{"compound": "C2/m Ga4GeO8(20-1) covered by P43212 SiO2(001)", "method": "r2SCAN+rVV10", "shortest distance across [Å]": 1.58}
{"compound": "P42/nmc ZrO2(001) covered by Pm-3m TmMg(100)", "method": "r2SCAN+rVV10", "shortest distance across [Å]": 2.23, "interface dipole [eV]": -0.80}
{"compound": "P-3m1 Ni2In3(10-10) on C2/c CaAl4O7(100)", "method": "r2SCAN+rVV10", "shortest distance across [Å]": 1.90, "interface dipole [eV]": 1.07}
{"compound": "P213 CoSi(100) on I41md NbAs(001)", "method": "r2SCAN+rVV10", "shortest distance across [Å]": 2.28}
{"compound": "Pnma LaRhO3(100) covered by Fm-3m NiSi2(110)", "method": "r2SCAN+rVV10", "shortest distance across [Å]": 1.65, "interface dipole [eV]": 0.50}
{"compound": "Fm-3m Ar(110) covered by Im-3m Mo(110)", "method": "r2SCAN+rVV10", "shortest distance across [Å]": 3.76, "interface dipole [eV]": 0.343}
{"compound": "F-43m GaP(110) covered by Pm-3m NiAl(110)", "method": "r2SCAN+rVV10", "shortest distance across [Å]": 2.22, "interface dipole [eV]": 0.30}
{"compound": "P2/c InTaO4(010) covered by P3221 SiO2(10-10)", "method": "r2SCAN+rVV10", "shortest distance across [Å]": 1.68}
{"compound": "Fm-3m CaSe(100) covered by Cmcm TiSi2(001)", "method": "r2SCAN+rVV10", "shortest distance across [Å]": 2.85, "interface dipole [eV]": 1.03}
{"compound": "I-42d CuAlS2(101) covered by Im-3m W(110)", "method": "r2SCAN+rVV10", "shortest distance across [Å]": 2.40, "interface dipole [eV]": 0.463}
{"compound": "I-42d ZnSnP2(110) covered by Fm-3m Pd(110)", "method": "r2SCAN+rVV10", "shortest distance across [Å]": 2.20, "interface dipole [eV]": -0.289}
{"compound": "Fm-3m VN(100) on P63/mmc Al5C3N(0001)", "method": "r2SCAN+rVV10", "shortest distance across [Å]": 2.01, "interface dipole [eV]": 0.35}
{"compound": "P63mc GaN(10-10) covered by P3221 SiO2(10-10)", "method": "r2SCAN+rVV10", "shortest distance across [Å]": 1.78}
{"compound": "Cmcm Sr2Ta2O7(010) covered by P4/mmm NbIr(100)", "method": "r2SCAN+rVV10", "shortest distance across [Å]": 2.16, "interface dipole [eV]": 0.71}
{"compound": "Fdd2 TiP2S6(110) covered by Fm-3m NbN(100)", "method": "r2SCAN+rVV10", "shortest distance across [Å]": 2.53, "interface dipole [eV]": -2.06}
{"compound": "P63mc BeO(10-10) covered by Cmcm YSi(001)", "method": "r2SCAN+rVV10", "shortest distance across [Å]": 2.43, "interface dipole [eV]": 0.40}